Computed values

crystal; space group; functional; result
magnesium tantalate; #162; r2SCAN; "cell volume V 104.9 Å³; number of atoms in the cell 9"
BiGaF6; #148; r2SCAN; "cell volume V (hexagonal axes) 269.8 Å³; number of formula units Z 3"